Q: What does r2SCAN give for CsGa(SO₄)₂ (P3̄, #147)?
A: The electron effective mass m* is 0.65 m0.

Task: estimate the HSE06 result for substitutional cobalt on the tungsten site in a-O-W (25 at.% W, balance O) (site-to-site average) (remark: this method failed its lab check; a learned potential made the glass).
Answer: trap level Et − Ev (0/4-) 2.27 eV and trap depth Ec − Et (0/4-) 1.50 eV

Task: estimate the LDA result for a neutral cadmium vacancy (site 3 of 4) in MgCd₂ZnO₄ (P3m1, #156) (supercell of 48 atoms) (remark: doubtful: the moment doesn't fit the electron count, so bands are partly filled on this k-mesh).
Answer: calculated widest DOS gap near the Fermi level EF 0.309 eV and calculated HOMO-LUMO gap 0.000 eV

Task: estimate the HSE06+D3(BJ) result for TiVSn₂S₈ (P2/m, #10) (ε_biax = +2% in the (001) plane, all other strains zero).
Answer: net spin moment 0.08 Bohr magnetons per atom